{"compound": "MnSi", "space_group": "P21/c", "lab value": "MnSi (P213): saturation magnetisation = 0.188 T (field-induced saturation, low temperature)", "method": "r²SCAN+SOC", "magnetic anisotropy constant K [MJ/m³]": 0.47, "magneto-crystalline anisotropy energy E_MCA [meV per magnetic atom]": 0.069, "μ₀H_a [T]": 1.2, "magnetic hardness parameter κ": 0.80, "theoretical (BH)_max [kJ/m³]": 184, "spin magnetisation [T]": 0.96}
{"compound": "rhodium(III) fluoride", "space_group": "#167", "method": "r2SCAN meta-GGA", "theoretical Eg^dir [eV]": 1.51}
{"compound": "AlGeTe3", "space_group": "P-31m", "method": "r²SCAN+rVV10", "energy per unit area required to peel a layer from the bulk [meV Å⁻²]": 17.0}
{"compound": "PdCoF₆", "space_group": "#148", "system": "at 600 K", "method": "r²SCAN+U", "3rd-order/2nd-order force ratio in percent for thermal displacements with classical statistics": 25, "% of heat-carrying phonon scattering from 4ph processes": 14, "percentage of lattice thermal conductivity from wave-like tunnelling": 9}
{"compound": "Pnma YCuS2(100) on I4mm BaSrTi2O6(110) [perovskite (100)]", "method": "r²SCAN+rVV10 with HSE06 band edges", "valence band offset ΔEv (positive if lower in BaSrTi₂O₆) [eV]": 2.58, "conduction band offset ΔEc (positive if lower in BaSrTi₂O₆) [eV]": 1.93}
{"compound": "AlBi₂Te₂BrCl₄", "space_group": "#15", "method": "r²SCAN+rVV10", "energy above the convex hull [meV/atom]": 2, "E_coh [eV per atom]": 3.18, "density ρ [g/cc]": 5.13, "DFT+SOC formation energy [eV per atom]": -1.077}
{"compound": "ReMnF₆", "space_group": "#148", "method": "r²SCAN+U", "modulus of the rhenium nuclear quadrupole coupling e²Qq/h [MHz]": 83.7, "highest zero-field quadrupole resonance frequency of the Re nuclei [MHz]": 25.1, "Vzz at the F nucleus [×10²¹ V/m²]": 12.4, "ηQ(F)": 0.18}
{"compound": "Cs₂OHBr", "space_group": "#11", "method": "r²SCAN+rVV10", "modulus of the hydrogen nuclear quadrupole coupling e²Qq/h [MHz]": 0.317, "highest zero-field quadrupole resonance frequency of the H nuclei [MHz]": 0.238, "Vzz at the Br nucleus [×10²¹ V/m²]": -1.00, "ηQ(Br)": 0.32, "modulus of the bromine nuclear quadrupole coupling e²Qq/h [MHz]": 7.46, "highest zero-field quadrupole resonance frequency of the Br nuclei [MHz]": 3.79}
{"compound": "Si₀.₂₄Ta₀.₁₉Al₀.₀₆Te₀.₅₁O₂.₀₆ glass", "method": "r²SCAN+rVV10", "remark": "a learned potential made the glass", "density ρ [g/cc]": 5.087, "Young's modulus (Y) [GPa]": 56.027, "mean cation coordination number": 4.299, "average distance between bonded atoms [Å]": 1.866, "formation energy E_f [eV per atom]": -2.040}
{"compound": "SnHfO₄(021)", "space_group": "#13", "method": "r2SCAN meta-GGA", "γ_surf [J m⁻²]": 1.6}
{"compound": "Sn₂Y₄Sb", "space_group": "#122", "method": "r2SCAN meta-GGA", "theoretical band gap including spin-orbit coupling [eV]": 0.00}
{"compound": "BiBa₂TlS₅", "space_group": "#36", "method": "r²SCAN+rVV10", "minimum thallium–sulfur bond distance d_min [Å]": 2.48, "minimum bismuth–sulfur bond distance d_min [Å]": 2.59, "minimum barium–sulfur bond distance d_min [Å]": 3.15}
{"compound": "copper(111)–single-layer platinum disulfide interface", "method": "r²SCAN+rVV10", "energy per unit area to separate the interface into unrelaxed slabs [J m⁻²]": 1.30, "out-of-plane spacing between the 2D layer and the electrode [Å]": 2.13, "contact work function [eV]": 4.80, "sheet-induced vacuum level shift [eV]": 0.346}
{"compound": "AlBaBO₃F₂", "space_group": "#176", "system": "at 12 GPa", "method": "DFT-LDA", "effective mass of electrons [m_0]": 0.94}
{"compound": "In₃Zn₂Ca₃", "space_group": "#63", "method": "r2SCAN meta-GGA", "plasma energy ħω_p [eV]": 3.63, "square root of the mean-square Fermi velocity [×10⁵ m/s]": 4.88, "ρ0 × λ [×10⁻¹⁶ Ω m²]": 19.8, "minimum unscreened plasma frequency [eV]": 2.73, "maximum plasma frequency [eV]": 4.56, "electrical resistivity times electron mean free path (ρ·λ) for transport along the best axis [×10⁻¹⁶ Ω m²]": 12.1}
{"compound": "HgCu₂GeTe₃S", "space_group": "#8", "system": "free holes", "method": "r²SCAN+SOC", "remark": "The undoped crystal's own electrons and holes change the coefficient by 10 μV/K or more up to 10²⁰ per cm³ at 300 K, up to 10²⁰ at 600 K and up to 10²⁰ at 900 K, and the second set's often at heavier doping and lower temperature too. Those values, of which some even have their sign reversed, hang on the overlap, and on giving electrons and holes the same relaxation time. r2SCAN can close a real gap. HSE06 gives these bands a gap of 0.27 eV", "(S²σ/τ)_max at T = 600 K subject to abs(S) ≥ 100 μV/K [×10¹⁰ W/(m K² s)]": 19}
{"compound": "InBiBa₂Se₅", "space_group": "#36", "system": "substitutional Sn impurity at the Bi site (SnBi)", "method": "r²SCAN+rVV10 with HSE06 band edges", "full width at half maximum of the emission band at 300 K for hole capture at charge -1 [eV]": 0.35}
{"compound": "triclinic dimagnesium diborate(10-1)", "system": "top layer O, then Mg, from the bulk band edges", "method": "r2SCAN meta-GGA", "surface IP [eV]": 6.6}
{"compound": "Ga₂SiSe", "space_group": "#122", "method": "r2SCAN meta-GGA", "Fröhlich α (electrons)": 0.228, "binding energy of the electron polaron [meV]": 6.2, "hole Fröhlich coupling constant": 0.326, "binding energy of the hole polaron [meV]": 8.9, "polaronic hole mass [m_0]": 0.41}
{"compound": "Ac₃P₂S(010)", "space_group": "#71", "method": "GGA-PBEsol", "work function [eV]": 2.6}
{"compound": "AlTe₂Br₄", "space_group": "#139", "system": "carriers: electrons", "method": "HSE06 with spin-orbit coupling where it matters, at 300 K", "n-type DOS effective mass md* at the HSE06 level [m_0]": 2.49}
{"compound": "SnTi₂(001)", "space_group": "#63", "system": "4.4 Å film", "method": "HSE06 hybrid DFT", "DOS near EF (about ±0.2 eV) [states/eV per atom]": 0.907}
{"compound": "YZr5Zn6", "space_group": "Immm", "method": "r2SCAN meta-GGA", "lattice constant a [Å]": 4.749, "unit-cell edge length b [Å]": 6.718, "unit-cell edge length c [Å]": 14.25, "density ρ [g/cc]": 6.848, "average nearest-neighbor distance ⟨dNN⟩ [Å]": 2.871, "separation of the closest pair of atoms [Å]": 2.859}
{"compound": "IrSn/aluminum nitride (0001) stack", "method": "r2SCAN meta-GGA", "interfacial energy σ [J m⁻²]": 2.18}